Calculated properties

DFT-r2SCAN gives tetragonal Mg12AgIn3 [P4/mmm] a CIE L* of 93, a CIELAB a* of 3, a b* value of 0.00 and a C* of 3. DFT-r2SCAN predicts that tetragonal Ca5Au2Sn [I4/mcm] has a CIE L* of 79, a CIELAB a* of -1, a b* value of 4 and a C* of 4. DFT-r2SCAN gives orthorhombic Mo4BeB3 [Pmm2] a CIE L* of 77, a CIELAB a* of 0.00, a b* value of 5 and a C* of 5. DFT-r2SCAN gives orthorhombic Cu6ZnIn [Pmm2] a CIE L* of 91, a CIELAB a* of 2, a b* value of 23 and a C* of 24.